| formula | symmetry | system | method | result |
|---|---|---|---|---|
| (0001)-oriented Mo₂Ta₅Pd₂N₆ surface | R3m, rhombohedral | - | RPBE | RPBE ΔE_ads(*H) -0.19 eV; *CO adsorption energy ΔE from RPBE -0.97 eV; ΔE_H* − ΔE_CO* from RPBE 0.77 eV |
| Cr3Si-type PtTi₃ | - | Ag_Pt defect, 1 in 8 | r²SCAN+rVV10 | mean density of states in a window of roughly ±0.4 eV centred on EF 1.145 states/eV per atom |
| VZnCaO₄ | Imma, orthorhombic | - | DFT-r2SCAN | formation energy from the elements -2.45 eV atom⁻¹ |
| Ba2PtSn2 | C2/m | - | DFT-r2SCAN | formation energy from the elements -0.83 eV atom⁻¹ |